Task: estimate the r2SCAN meta-GGA result for Sr2GeO4 (I4/mmm) (at 600 K).
Answer: grain-interior phonon thermal conductivity parallel to a at 100 nm grain size 4.0 W/m-K, lattice contribution to the thermal conductivity along b within one grain of size 100 nm 4.0 W/m-K and single-grain lattice thermal conductivity κl (c axis, 100 nm grain) 2.9 W/m-K

Task: estimate the r2SCAN+rVV10 result for PtSb(10-10) on KN3(112).
Answer: shortest nearest-neighbour distance across the interface 3.40 Å and interface dipole 0.32 eV

Task: estimate the r2SCAN+rVV10 result for K2Hg3Sn2S8 (Aea2).
Answer: B/G 1.96, longitudinal acoustic velocity 2.73 km/s, transverse sound velocity 1.50 km/s, average elastic wave velocity vm 1.67 km/s, Debye temperature (ΘD) 166 K and minimum lattice thermal conductivity 0.35 W/m-K

Task: estimate the r2SCAN meta-GGA result for Ru4Ga3Ge (Pmmm).
Answer: electric field gradient Vzz at Ge -2.81 ×10²¹ V/m², EFG asymmetry (Ge) 0.06, magnitude of the Ge quadrupole coupling constant 13.3 MHz and highest-frequency Ge NQR line 2.22 MHz